First-principles data

r²SCAN run on Cu4 Mg1 Rh1 in F4̄3m finished: average net Bader charge per Mg atom = 1.63 e, average net Bader charge per Rh atom = -0.72 e, average net Bader charge per Cu atom = -0.23 e